Calculated properties

[r2SCAN+rVV10 with HSE06 band edges] cubic GaN(110)/Ta2O5(110) stack: ΔEv (GaN relative to Ta2O5) = 1.30 eV, ΔEc (GaN relative to Ta2O5) = -0.39 eV